DFT results

| Compound | Space group | Functional | Distance to the next valence band [eV] |
|---|---|---|---|
| LiHfON | P4/mmm | DFT-r2SCAN | 0.00 |
| C₂O₃F₆ | P-1 | r2SCAN+rVV10 | 0.08 |
| FrBi₂F₇ | Cmmm | DFT-r2SCAN | 0.89 |
| LiBiSeS | R3m | DFT-r2SCAN | 0.76 |
| RbHgIrF₆ | P312 | DFT-r2SCAN | 0.00 |
| Y₂Ti₂O₇ | P2₁ | DFT-r2SCAN | 0.01 |
| NaLiPdO₂ | Imm2 | DFT-r2SCAN | 1.23 |
| Na₂BaHfF₈ | P2/m | DFT-r2SCAN | 0.57 |